Computed values

Task: estimate the PET-OMat-S (machine-learned potential) result for B2AsSb (P-4m2).
Answer: average volume per atom 16.1 A^3/atom

Task: estimate the PET-MAD (on structures that it relaxed, not DFT) result for a (131)-oriented NdNiSn<sub>2</sub> surface (Cmcm, No. 63).
Answer: MLIP activation barrier E<sub>a</sub> for H<sub>2</sub> dissociation from the gas phase at MLIP-optimized geometries 0.00 eV and energy barrier for H<sub>2</sub>(ads) dissociation from a machine learning force field (MLFF), with structures optimised by the same model 0.19 eV

Q: What does PET-MAD-S 1.6+D3(BJ) (machine-learned potential) give for a 2D form of diindium pentatelluride (Cmc2<sub>1</sub>, No. 36) (layer number N = 1)?
A: The cleavage energy E<sub>cl</sub> is 0.31 J/m².

Task: estimate the DFT (r2SCAN) result for Rb<sub>2</sub>NiP<sub>2</sub> (Cmcm, No. 63).
Answer: mass density 3.59 g/cm^3, energy relative to the most stable decomposition products -40 meV/atom and cohesive energy 3.15 eV/atom

Q: What does DFT (r2SCAN) give for Cd3HgSe2S2 (Pm)?
A: The electron effective mass m* is 0.08 mₑ.

Q: What does r2SCAN+U give for NdMnReO6 (P21)?
A: The mass density is 6.68 g/cm^3 and the energy relative to the most stable decomposition products is -14 meV/atom.

Q: What does r2SCAN+rVV10 give for FrPaO<sub>3</sub> (Pm-3m, No. 221)?
A: The enthalpy of formation is -3.27 eV/atom.

Task: estimate the r2SCAN, harmonic result for calcium magnesium nitride (P-3m1, No. 164).
Answer: softest optical mode frequency at the Γ point (r2SCAN, negative for an unstable mode) 188 1/cm, highest optical phonon frequency at the Gamma point calculated with r2SCAN without LO/TO splitting 517 1/cm, lowest cell-doubling phonon frequency (r2SCAN, negative if imaginary) 135 1/cm, r²SCAN minimum phonon frequency (negative if imaginary, otherwise set to 0) 0 1/cm, ω<sub>max</sub> (r2SCAN) 657 1/cm and mode-averaged phonon frequency ω<sub>avg</sub> from the r2SCAN meta-GGA 351 1/cm